Calculated properties

Compound; Symmetry; Method; Result
Rh12Y2Ge7; P-6, hexagonal; r2SCAN meta-GGA; "number of electrons in occupied 4d states per Y atom 2.0; mean energy of the filled yttrium 4d states measured from the Fermi level -2.80 eV; number of electrons in occupied 4d states per Rh atom 8.4; mean energy of the filled rhodium 4d states measured from the Fermi level -2.67 eV; number of electrons in occupied 4s states per Ge atom 1.3; mean energy of the filled germanium 4s states measured from the Fermi level -9.64 eV"
CdLi2Cs2Cl6; C2/m, monoclinic; HSE06 hybrid DFT; "calculated min. direct gap 5.27 eV; calculated electronic band gap E_g with SOC included 5.27 eV"